{"formula": "ZrMoSi", "sg": "Pnma", "xc": "DFT (r2SCAN)", "average Zr Bader charge [e]": 1.44, "average Mo Bader charge [e]": -0.16, "average Si Bader charge [e]": -1.28}
{"formula": "rubidium potassium hydride (Rb2KH3)", "sg": "Immm", "xc": "r2SCAN+rVV10", "average Rb Bader charge [e]": 0.77, "average K Bader charge [e]": 0.79, "average H Bader charge [e]": -0.77}
{"formula": "Fe4Pd5 intermetallic", "sg": "P6_3/mcm", "xc": "DFT (r2SCAN)", "average Fe Bader charge [e]": 0.63, "average Pd Bader charge [e]": -0.51}
{"formula": "Zr5Ir2", "sg": "C2/c", "xc": "DFT (r2SCAN)", "average Zr Bader charge [e]": 1.20, "average Ir Bader charge [e]": -2.99}
{"formula": "Fe2OF3", "sg": "Imma", "xc": "r2SCAN+U", "average Fe Bader charge [e]": 1.81, "average O Bader charge [e]": -1.24, "average F Bader charge [e]": -0.79}
{"formula": "Y6Ni2Pd intermetallic", "sg": "Immm", "xc": "DFT (r2SCAN)", "average Y Bader charge [e]": 1.09, "average Ni Bader charge [e]": -1.94, "average Pd Bader charge [e]": -2.65}
{"formula": "V4Al5 intermetallic", "sg": "I4/mmm", "xc": "DFT (r2SCAN)", "average V Bader charge [e]": 0.22, "average Al Bader charge [e]": -0.17}
{"formula": "rubidium actinium vanadium sulfide (RbAcVS4)", "sg": "P2_1/m", "xc": "r2SCAN+rVV10", "average Rb Bader charge [e]": 0.84, "average Ac Bader charge [e]": 2.08, "average V Bader charge [e]": 1.53, "average S Bader charge [e]": -1.11}
{"formula": "potassium terbium yttrium selenide (K2TbYSe4)", "sg": "P2/m", "xc": "r2SCAN+rVV10", "average K Bader charge [e]": 0.80, "average Tb Bader charge [e]": 1.89, "average Y Bader charge [e]": 1.98, "average Se Bader charge [e]": -1.37}
{"formula": "MgHfZnIn intermetallic", "sg": "Pmmm", "xc": "DFT (r2SCAN)", "average Mg Bader charge [e]": 1.50, "average Hf Bader charge [e]": 0.85, "average Zn Bader charge [e]": -1.05, "average In Bader charge [e]": -1.30}
{"formula": "EuHfSi2O7", "sg": "C2", "xc": "DFT (r2SCAN)", "average Eu Bader charge [e]": 1.66, "average Hf Bader charge [e]": 2.77, "average Si Bader charge [e]": 3.32, "average O Bader charge [e]": -1.58}
{"formula": "francium europium silver bromide (Fr2EuAgBr6)", "sg": "Fm-3m", "xc": "r2SCAN+rVV10", "average Fr Bader charge [e]": 0.87, "average Ag Bader charge [e]": 0.62, "average Eu Bader charge [e]": 1.78, "average Br Bader charge [e]": -0.69}
{"formula": "ScHf2TaCo8 intermetallic", "sg": "R3m", "xc": "DFT (r2SCAN)", "average Sc Bader charge [e]": 1.50, "average Hf Bader charge [e]": 1.43, "average Ta Bader charge [e]": 0.87, "average Co Bader charge [e]": -0.65}
{"formula": "ordered BaCd0.5Zn0.5OSe", "sg": "P3m1", "xc": "DFT (r2SCAN)", "average Ba Bader charge [e]": 1.52, "average Cd Bader charge [e]": 0.87, "average Zn Bader charge [e]": 0.93, "average O Bader charge [e]": -1.37, "average Se Bader charge [e]": -1.05}
{"formula": "ordered Na0.5Li0.5BaH3", "sg": "Fm-3m", "xc": "DFT (r2SCAN)", "average Na Bader charge [e]": 0.79, "average Li Bader charge [e]": 0.87, "average Ba Bader charge [e]": 1.41, "average H Bader charge [e]": -0.75}
{"formula": "K2UAs2O9", "sg": "Pmmn", "xc": "DFT (r2SCAN)", "average K Bader charge [e]": 0.90, "average U Bader charge [e]": 3.08, "average As Bader charge [e]": 2.78, "average O Bader charge [e]": -1.16}
{"formula": "titanium zinc silicide (Ti2Zn5Si)", "sg": "Pbam", "xc": "DFT (r2SCAN)", "average Ti Bader charge [e]": 1.25, "average Zn Bader charge [e]": -0.30, "average Si Bader charge [e]": -0.99}
{"formula": "Ra2PuN3", "sg": "Cmcm", "xc": "DFT (r2SCAN)", "average Ra Bader charge [e]": 1.43, "average Pu Bader charge [e]": 1.68, "average N Bader charge [e]": -1.51}
{"formula": "bismuth hafnium tantalum oxide (BiHfTaO6)", "sg": "P-31c", "xc": "DFT (r2SCAN)", "average Bi Bader charge [e]": 2.11, "average Hf Bader charge [e]": 2.69, "average Ta Bader charge [e]": 3.00, "average O Bader charge [e]": -1.30}
{"formula": "Co3GeSe5", "sg": "P2/m", "xc": "DFT (r2SCAN)", "average Co Bader charge [e]": 0.39, "average Ge Bader charge [e]": 0.37, "average Se Bader charge [e]": -0.31}
{"formula": "TaMo3Se2S6", "sg": "Pmm2", "xc": "r2SCAN+rVV10", "average Ta Bader charge [e]": 1.88, "average Mo Bader charge [e]": 1.22, "average Se Bader charge [e]": -0.47, "average S Bader charge [e]": -0.77}
{"formula": "Na2Pd(SeO4)2", "sg": "P-1", "xc": "DFT (r2SCAN)", "average Na Bader charge [e]": 0.91, "average Pd Bader charge [e]": 1.00, "average Se Bader charge [e]": 2.93, "average O Bader charge [e]": -1.09}
{"formula": "NpPd5Al2", "sg": "I4/mmm", "xc": "DFT (r2SCAN)", "average Np Bader charge [e]": 1.47, "average Pd Bader charge [e]": -1.07, "average Al Bader charge [e]": 1.94}
{"formula": "CrNi15Zn4 intermetallic", "sg": "P4/mmm", "xc": "DFT (r2SCAN)", "average Cr Bader charge [e]": 0.87, "average Ni Bader charge [e]": -0.14, "average Zn Bader charge [e]": 0.31}
{"formula": "V3Rh3Pd2", "sg": "Pmmm", "xc": "DFT (r2SCAN)", "average V Bader charge [e]": 1.11, "average Rh Bader charge [e]": -0.63, "average Pd Bader charge [e]": -0.73}
{"formula": "vanadium ruthenium silicide (V3Ru3Si2)", "sg": "R3m", "xc": "DFT (r2SCAN)", "average V Bader charge [e]": 0.92, "average Ru Bader charge [e]": -0.93, "average Si Bader charge [e]": 0.01}
{"formula": "Zr4SnS8", "sg": "R-3m", "xc": "DFT (r2SCAN)", "average Zr Bader charge [e]": 2.05, "average Sn Bader charge [e]": 1.29, "average S Bader charge [e]": -1.19}
{"formula": "Sr2P2TeO9", "sg": "P-1", "xc": "DFT (r2SCAN)", "average Sr Bader charge [e]": 1.71, "average P Bader charge [e]": 3.86, "average Te Bader charge [e]": 2.49, "average O Bader charge [e]": -1.51}
{"formula": "Fr2AgBr4", "sg": "I4/mmm", "xc": "r2SCAN+rVV10", "average Fr Bader charge [e]": 0.85, "average Ag Bader charge [e]": 0.66, "average Br Bader charge [e]": -0.59}
{"formula": "Mg6RhCu5 intermetallic", "sg": "Cmmm", "xc": "DFT (r2SCAN)", "average Mg Bader charge [e]": 1.56, "average Rh Bader charge [e]": -2.26, "average Cu Bader charge [e]": -1.42}
{"formula": "hafnium niobium boride (HfNbB2)", "sg": "Amm2", "xc": "DFT (r2SCAN)", "average Hf Bader charge [e]": 1.49, "average Nb Bader charge [e]": 0.88, "average B Bader charge [e]": -1.18}
{"formula": "Sr6N3ClF2", "sg": "P-3m1", "xc": "DFT (r2SCAN)", "average Sr Bader charge [e]": 1.45, "average N Bader charge [e]": -2.00, "average Cl Bader charge [e]": -0.86, "average F Bader charge [e]": -0.91}